First-principles data

* BaSnSi3O9 (P-6c2): DFT (r2SCAN) (remark: signs depend on the cell's orientation) e22 0.17 C/m2
* BaAg2SnTeS3 (P1): r²SCAN+rVV10 and r²SCAN (remark: signs depend on the cell's orientation) e21 0.02 C/m2, e22 -0.48 C/m2, e23 0.17 C/m2, e24 0.09 C/m2, e25 0.07 C/m2, e26 0.29 C/m2